Simulation summary

r2SCAN meta-GGA run on double perovskite Sr2SmNbO6 finished: unit cell volume (Z = 2) = 290.6 Å³
r2SCAN meta-GGA run on tetragonal Ba2YCu3O6 finished: unit cell volume (Z = 1) = 176.2 Å³
r2SCAN meta-GGA run on BaZrN2 (P4/nmm) finished: conventional cell volume (8 atoms) = 146.1 Å³
r2SCAN meta-GGA run on Ag4CuAl3 (P2/m) finished: unit cell volume = 126.0 Å³, number of formula units Z = 1
r2SCAN meta-GGA run on MgCu4Sn-type MgYNi4 finished: cell volume V = 334.4 Å³, number of formula units Z = 4
DFT (PBEsol) run on NbB4 (C2/m) (remark: doubtful: it relaxed to a cell whose proportions differ from the given one's by over 8%) finished: volume of the unit cell = 89.64 Å³, number of atoms in the cell = 10
r²SCAN+D3(BJ) run on PdGeS4 (P2/m) finished: volume of the unit cell = 116.9 Å³, number of atoms in the cell = 6
r2SCAN meta-GGA run on MgMoSe4 (P2/c) finished: unit cell volume = 283.4 Å³, number of formula units Z = 2
MACE-MPA-0 (machine-learned potential) run on Sr2Ca2Mg (I4/mmm) finished: cell volume = 427.9 Å³, number of formula units Z = 2
DFT (PBEsol) run on IrZnCuGa (F-43m) finished: volume of the unit cell = 212.5 Å³, number of formula units Z = 4, volume per atom = 13.28 Å³
DFT (PBEsol) run on tantalum(V) oxide (I4/mmm) finished: cell volume = 264.4 Å³, number of atoms in the cell = 14
r²SCAN+rVV10 run on BiPS (P1) (remark: doubtful: the cells may differ in a second way, such as a distortion that only some of them made, so their differences needn't come from the stated change) finished: unit-cell volume = 152.4 Å³, number of atoms in the cell = 6, volume per atom = 25.39 Å³
revTPSS run on hexagonal perovskite cesium magnesium trichloride finished: unit cell volume (10 atoms) = 292.9 Å³
r2SCAN meta-GGA run on Os2HfAl (Fm-3m) finished: unit cell volume (16 atoms) = 246.2 Å³
HSE12s+SOC run on MoZn2Ga (P4/mmm) finished: unit cell volume (4 atoms) = 57.84 Å³
BEEF-vdW run on BaCaPF (P4/nmm) finished: unit cell volume (8 atoms) = 213.1 Å³, volume per atom = 26.63 Å³
r²SCAN+D3 run on CuSiO3·H2O (R-3) finished: cell volume V (hexagonal axes) = 1413 Å³, number of atoms in the cell = 144
DFT (PBEsol) run on lithium metasilicate (Cmc2_1) finished: unit-cell volume (Z = 4) = 235.4 Å³, volume per atom = 9.810 Å³
r²SCAN+rVV10 run on LiTbS2 (R-3m) finished: conventional cell volume (hexagonal axes) = 243.2 Å³, number of formula units Z = 3
r2SCAN meta-GGA run on BaV3O8 (P2_1/m) finished: unit cell volume (Z = 2) = 322.8 Å³
DFT (PBEsol) run on TaNb2Mo2Rh (I4mm) finished: unit cell volume (24 atoms) = 386.8 Å³, volume per atom = 16.11 Å³
DFT (PBEsol) run on Sc5Te6Se2 (C2/m) finished: unit-cell volume (78 atoms) = 2156 Å³
DFT-LDA run on hafnium oxysulfide (P4/nmm) finished: volume of the unit cell (Z = 2) = 77.11 Å³, volume per atom = 12.85 Å³
DFT (PBE) run on Pt3NiSi4 (Pmc2_1) finished: unit cell volume (Z = 2) = 233.7 Å³